Simulation summary

Task: estimate the r2SCAN result for K$_{2}$Mn$_{2}$C$_{12}$O$_{12}$·2H$_{2}$O (P2$_{1}$/c).
Answer: K$_{0}$ 45 GPa

Q: What does r2SCAN give for the niobium boride Nb$_{3}$B$_{2}$ (P4/mbm)?
A: The K$_{0}$ is 246 GPa.

Task: estimate the r2SCAN+rVV10 result for C$_{5}$H$_{8}$NO$_{4}$Tl (P2$_{1}$).
Answer: K$_{0}$ 21 GPa

Q: What does r2SCAN+rVV10 give for LiH$_{2}$F$_{3}$ (Pnma)?
A: The K$_{0}$ is 37 GPa.